Hf5Ga2C3 (R-3m) was studied in r²SCAN with the coupling to phonons, where its electronic heat capacity coefficient γ_el (r2SCAN functional) equals 6.71 mJ/(mol K²). Within PBE0, Cs2SrCl4 (I4/mmm) (keeping the Cs2CaCl4 lattice) is found to have a computed direct gap E_g,dir of 7.184 eV. Within r²SCAN+rVV10, a-(Al0.53Y0.47)2O3 (remark: a learned potential made the glass) is found to have a dens. of 4.204 g cm⁻³, an E of 126.095 GPa, a mean cationic coordination number ⟨CN⟩ of 5.354, an average distance between bonded atoms of 2.086 Å and a ΔE_form of -3.533 eV atom⁻¹. Within r²SCAN+rVV10, C12H26Br2N2O2 (P-1) is found to have a shortest H–O distance of 0.98 Å, a shortest H–N distance of 1.03 Å, a shortest C–H distance of 1.09 Å and a shortest H–Br distance of 2.22 Å. Fd-3m ZnGa2O4(100) on Fd-3m CoAl2O4(100) was studied in r²SCAN+rVV10, where its shortest distance across the interface equals 1.90 Å. Within r²SCAN+rVV10 shifted to the HSE06 gap, Hg3PaSe2Br6 (C2/m) is found to have a computed E_onset − E_g of 0.14 eV, an optical absorption edge at 10 μm⁻¹ (direct transitions only) of 0.85 eV, an α_dir(589 nm) of 1.5 per μm and a photovoltaic efficiency limit of a 0.5 μm film from direct optical transitions of 15.3 %. K2Li4BiAs (Pmm2) was studied in r2SCAN, where its electron band mass equals 0.20 m_e. Within r2SCAN, K3Ta3O6(BO3)2 (P-62m) (at 300 kelvin) is found to have a frequency ω at which the normalized cumulative κ_L reaches 50% of 80 cm^-1 and a frequency ω at which the normalized cumulative κ_L reaches 90% of 414 cm^-1. Fr2Li3Br5 (C2/m) was studied in r²SCAN+rVV10, where its Br 4p PDOS per atom integrated over occupied states equals 5.8 and its occupied Br 4p band centre relative to the VBM equals -0.96 eV. Within r2SCAN, YNiB2 (Amm2) (uniaxial ε_[100] = +2.25%, ε_⊥ = 0) is found to have a softest optical mode frequency at q = 0 (negative if unstable) of 140.6 cm^-1. C2H6N4NaO4P (C2/c) was studied in r²SCAN and r²SCAN+rVV10, where its high-frequency relative permittivity equals 2.49, its refr. index equals 1.58, its optical anisotropy Δn equals 0.082, its reflectivity below the band gap equals 0.050, its α_el equals 13.4 Å³ per formula unit and its highest longitudinal-optic (LO) polar mode frequency equals 3562 cm^-1. Within r2SCAN, La2MgGeN (P4/mmm) is found to have a formation energy of -0.94 eV atom⁻¹.